First-principles data

| Crystal | Space group | Case | Theory | Remark | Result |
|---|---|---|---|---|---|
| Li2TaNbO6 | R3 | Ta on Nb's site | DD-RSH-CAM | further charges may be stable | transition level above valence band (+4/0) 1.72 eV; transition level below conduction band (+4/0) 4.59 eV |
| tetragonal KNaNdTaO<sub>5</sub> | P4/nmm | Mn on the Ta site | HSE06 | further charges may be stable; 4f levels left out | transition level above valence band (+1/0) 0.75 eV; transition level below conduction band (+1/0) 4.22 eV; transition level above valence band (0/-1) 1.56 eV; transition level below conduction band (0/-1) 3.41 eV; transition level above valence band (-1/-2) 3.42 eV; transition level below conduction band (-1/-2) 1.55 eV |
| HfZrO<sub>4</sub> | Cmmm | Ti on the Zr site | DD-RSH-CAM | - | transition level above valence band (-1/-2) 5.54 eV |
| amorphous AlHfO (atomic ratio Al:Hf:O = 25:12.5:62.5) | - | P on the O site, average over sites | r2SCAN | the same calculation in HSE06 failed its lab check; a learned potential made the glass | transition level above valence band (+1/0) 2.49 eV; transition level above valence band (0/-1) 2.22 eV; transition level above valence band (+1/-1) 2.35 eV |
| tetragonal Sr<sub>4</sub>Se<sub>3</sub>S | P4/mmm | S vacancy defect | r2SCAN+rVV10 with HSE06 band edges | further charges may be stable | transition level above valence band (+2/+1) 1.36 eV; transition level below conduction band (+2/+1) 1.74 eV; transition level above valence band (+1/0) 2.61 eV; transition level below conduction band (+1/0) 0.49 eV |
| orthorhombic LiSi<sub>2</sub>N<sub>3</sub> | Cmc2<sub>1</sub> | Li on the Si site | DD-RSH-CAM | - | transition level above valence band (-2/-3) 3.78 eV; transition level below conduction band (-2/-3) 3.88 eV |
| orthorhombic CaZr<sub>2</sub>TeO<sub>8</sub> | Cmmm | Te on the Zr site | HSE06 | further charges may be stable | transition level above valence band (+2/0) 2.04 eV; transition level below conduction band (+2/0) 1.90 eV |
| monoclinic LuY<sub>3</sub>O<sub>6</sub> | C2 | native Y interstitial | HSE06 | further charges may be stable | transition level above valence band (-1/-2) 5.15 eV; transition level below conduction band (-1/-2) 0.44 eV |
| monoclinic HfO<sub>2</sub> | - | Cr in an interstitial position | r2SCAN with HSE06 band edges | - | transition level above valence band (-1/-2) 5.42 eV; transition level below conduction band (-1/-2) 0.27 eV |
| InGa2Sb3 | Cc | In vacancy | HSE06 | further charges may be stable | transition level above valence band (+1/-3) 0.39 eV; transition level below conduction band (+1/-3) 0.26 eV |
| monoclinic Mg<sub>2</sub>HgTe<sub>3</sub> | Cc | Te on the Hg site | r2SCAN+rVV10 with HSE06 band edges | - | transition level above valence band (+2/+1) 0.31 eV; transition level below conduction band (+2/+1) 1.76 eV; transition level above valence band (+1/0) 0.63 eV; transition level below conduction band (+1/0) 1.45 eV; transition level above valence band (0/-1) 1.51 eV; transition level below conduction band (0/-1) 0.56 eV |
| tetragonal BiIn<sub>2</sub>Se<sub>4</sub> | P4/nnc | P on the Se site | r2SCAN+rVV10 with HSE06 band edges | further charges may be stable | transition level above valence band (+1/-1) 0.57 eV; transition level below conduction band (+1/-1) 1.72 eV |
| NaVO2F2 | P21 | Cl on O's site, site 2a at 0.22 0.04 0.56 | r2SCAN with HSE06 band edges | further charges may be stable | transition level above valence band (+1/0) 2.56 eV; transition level below conduction band (+1/0) 1.30 eV |
| InGa3O6 | P-1 | Mg on In's site | DD-RSH-CAM | further charges may be stable | transition level above valence band (0/-1) 2.09 eV; transition level below conduction band (0/-1) 3.13 eV |
| orthorhombic Mg<sub>3</sub>HgS<sub>4</sub> | Pmn2<sub>1</sub> | S on the Hg site | HSE06 | - | transition level above valence band (0/-1) 2.09 eV; transition level below conduction band (0/-1) 1.13 eV; transition level above valence band (-1/-2) 2.21 eV; transition level below conduction band (-1/-2) 1.01 eV |
| cubic AlN | Fm-3m | N vacancy defect | HSE06 | - | transition level above valence band (0/-1) 4.90 eV; transition level below conduction band (0/-1) 1.16 eV |
| Ba2GeSb4S10 | P42/mbc | La on Ba's site | r2SCAN+rVV10 with HSE06 band edges | further charges may be stable | transition level above valence band (+1/-1) 1.41 eV; transition level below conduction band (+1/-1) 0.45 eV |
| Ti2RhIrAs2 | Pm | As vacancy, site 1b at 0.12 0.5 0.88 | r2SCAN with HSE06 band edges | further charges may be stable | transition level above valence band (+1/0) 0.63 eV; transition level below conduction band (+1/0) 1.10 eV; transition level above valence band (0/-1) 0.88 eV; transition level below conduction band (0/-1) 0.84 eV; transition level above valence band (-1/-2) 0.99 eV; transition level below conduction band (-1/-2) 0.73 eV |
| orthorhombic CuHg<sub>2</sub>AlTe<sub>4</sub> | Pmn2<sub>1</sub> | H in an interstitial position | r2SCAN+rVV10 with HSE06 band edges | - | transition level above valence band (+1/-1) 0.50 eV; transition level below conduction band (+1/-1) 0.51 eV |
| monoclinic Sn<sub>3</sub>GeSe<sub>4</sub> | Pm | P on the Se site, Wyck. 1a, frac. coords. 0.4 0 0.25 | HSE06 | - | transition level above valence band (0/-1) 0.00 eV; transition level below conduction band (0/-1) 0.95 eV |
| La3CuO2S3 | Pnma | Cu on La's site, site 4c at 0.37 0.25 0.1 | HSE06 | further charges may be stable | transition level above valence band (-1/-2) 0.09 eV; transition level below conduction band (-1/-2) 1.74 eV |
| sodalite-type Mg<sub>4</sub>P<sub>6</sub>N<sub>12</sub>S | - | C on the N site | HSE06 | - | transition level above valence band (+1/0) 0.68 eV; transition level below conduction band (+1/0) 5.67 eV; transition level above valence band (0/-1) 2.58 eV; transition level below conduction band (0/-1) 3.77 eV |
| tetragonal Ba<sub>4</sub>Hf<sub>3</sub>O<sub>10</sub> | I4/mmm | Cl on the O site, Wyckoff 4e, x = 0, y = 0, z = 0.21 | r2SCAN with HSE06 band edges | - | transition level above valence band (+1/0) 5.18 eV; transition level below conduction band (+1/0) 0.01 eV |
| 3R-LaCuO<sub>2</sub> | - | Zr on the La site | DD-RSH-CAM | - | transition level above valence band (+1/-1) 4.15 eV; transition level below conduction band (+1/-1) 0.61 eV |